DFT results

When SiSTe (R-3m) (-1.5% biaxial strain in the (0001) plane) is calculated with HSE06+D3(BJ), the density of states N(E) averaged over approximately EF ± 0.2 eV is 0.253 states/eV per atom.
We ran r2SCAN+rVV10 on the (12-32) surface of LaWN3 (R3c) (remark: from the mean of two unlike faces) and found that its surface IE (semilocal DFT) is 4.74 eV and its surface EA (semi-local DFT) is 3.37 eV.
When ZnH4C4O4 (C2/c, no. 15) is calculated with r2SCAN+rVV10, the bulk modulus is 25 GPa.
We ran r2SCAN meta-GGA on NbBa2O3N (Cmcm, no. 63) (remark: has imaginary modes; without LO-TO splitting) and found that its highest-frequency Γ mode without LO–TO splitting is 893 cm-1.
We ran r2SCAN meta-GGA on CrScBa2N4 (P-1, no. 2) and found that its atomic volume is 17 Å³ per atom.
When InNiLa (P-62m, no. 189) is calculated with r2SCAN meta-GGA, the average QTAIM atomic volume of La is 22.8 Å³, the average QTAIM atomic volume of Ni is 20.0 Å³ and the average QTAIM atomic volume of In is 24.2 Å³.
We ran r2SCAN meta-GGA on Hf2Sc3Sb3 (P63/mcm, no. 193) and found that its average QTAIM atomic volume of Sc is 14.5 Å³, its average QTAIM atomic volume of Hf is 17.3 Å³ and its average QTAIM atomic volume of Sb is 33.8 Å³.
When Pb4Mg2Se5Te (P3m1, no. 156) is calculated with r2SCAN+SOC, the heat of formation is -0.7 eV/atom.
We ran HSE06 hybrid DFT on ScGeTaO6 (P42nm, no. 102) and found that its calculated band-gap energy is 4.1 eV.
When the (110) surface of NbPt2 (Immm) (6.8 Å film) is calculated with HSE06 hybrid DFT, the calculated band-gap energy is 0.0 eV.
We ran r2SCAN meta-GGA on AlPt2MgBa (I-4m2, no. 119) and found that its heat of formation is -0.9 eV/atom.
We ran r2SCAN+U on Cs2GaCrF6 (Fm-3m) and found that its net magnetization is 0.0 μB/atom.
When Bi2ZnSr2 (Cmc21, no. 36) is calculated with r2SCAN+rVV10, the heat of formation is -0.8 eV/atom.
We ran r2SCAN meta-GGA on CuTi6Te2 (P-62m, no. 189) and found that its bulk modulus is 124 GPa.
When In2Ca3As4 (Pnnm, no. 58) (T = 300 K) is calculated with r2SCAN+rVV10, the intragrain lattice thermal conductivity along a for a grain size of 100 nm is 1.0 W/m-K, the lattice thermal conductivity along the b axis within a single 100 nm grain is 1.2 W/m-K and the c-axis lattice thermal conductivity of a single 100 nm grain is 2.2 W/m-K.
We ran r2SCAN+U on BaCuAs2O7 (P21/c) and found that its electron occupation of the 4p subshell per arsenic atom is 1.2, its VBM-referenced center of mass of the occupied As 4p partial DOS is -4.64 eV, its electron occupation of the 2p subshell per oxygen atom is 5.0 and its VBM-referenced center of mass of the occupied O 2p partial DOS is -2.35 eV.
We ran r2SCAN meta-GGA on GaAuAgMg2 (P21/m, no. 11) and found that its abs. cross section per particle volume (small sphere in water, 400–700 nm) is 14 μm²/μm³ and its abs. cross section per particle volume (small sphere in water, 700–1350 nm) is 3.3 μm²/μm³.
We ran r2SCAN meta-GGA on TlPF6 (R-3m, no. 166) and found that its energy above the hull (EAH) is 0.0 meV per atom, its atomisation energy per atom is 4.05 eV/atom, its density ρ is 4.85 g/cm³ and its formation energy per atom including spin-orbit coupling is -2.679 eV/atom. In experiments on TlPF6 (cubic, Fm-3m), the density is 4.6 g/cm³.
We ran r2SCAN meta-GGA on Y8Ge3AsS4 (R-3m, no. 166) and found that its ρ × λ (worst axis) is 42.8 ×10⁻¹⁶ Ω m².
We ran r2SCAN meta-GGA on MgB9N (R-3m) and found that its rms deviation of boron atoms from their equilibrium positions along one axis at 0 K is 5.0 pm, its rms deviation of boron atoms from their equilibrium positions along one axis at 300 K is 5.7 pm, its rms deviation of nitrogen atoms from their equilibrium positions along one axis at 0 K is 4.5 pm, its rms deviation of nitrogen atoms from their equilibrium positions along one axis at 300 K is 5.4 pm, its rms deviation of magnesium atoms from their equilibrium positions along one axis at 0 K is 6.2 pm and its rms deviation of magnesium atoms from their equilibrium positions along one axis at 300 K is 10.4 pm.
We ran r2SCAN with spin–orbit coupling on orthorhombic BaSi2 (Pnma, no. 62) (remark: The undoped crystal's own electrons and holes change the coefficient by 10 μV/K or more up to 10¹⁸ per cm³ at 900 K, and the second set's often at heavier doping and lower temperature too. Those values hang on the gap, and on giving electrons and holes the same relaxation time. r2SCAN usually makes a gap too narrow. HSE06 gives these bands a gap of 1.28 eV) and found that its intrinsic a-axis thermopower at 600 K is 458 μV/K, its intrinsic a-axis thermopower at 900 K is 296 μV/K, its intrinsic Seebeck coefficient along the b axis at 600 K is -437 μV/K, its intrinsic Seebeck coefficient along the b axis at 900 K is -444 μV/K, its thermoelectric power of the undoped crystal parallel to the c axis at 600 K is -275 μV/K and its thermoelectric power of the undoped crystal parallel to the c axis at 900 K is -295 μV/K.
When Cd4As2I3 (Pa-3) is calculated with r2SCAN+rVV10, the calculated lowest direct bandgap is 1.85 eV.
When C20H12Cd3N14S6 (P-1, no. 2) is calculated with HSE06 hybrid DFT, the calculated Eg (1L) is 3.21 eV.
When KRaTaS4 (P21/m) is calculated with r2SCAN+rVV10, the heat of formation is -1.7 eV/atom.